Crystal & Symmetry & Method & Result \\
\hline
BaSrMgP$_{2}$ & Cmc2$_{1}$ & DFT (r2SCAN) & unit-cell volume 572.8 Å³; number of atoms in the cell 20 \\
Cd3SSeTe & Cc & PET-OMat-S (machine-learned potential) & unit-cell volume 733.2 Å³; number of atoms in the cell 24; volume per atom 30.55 Å³ \\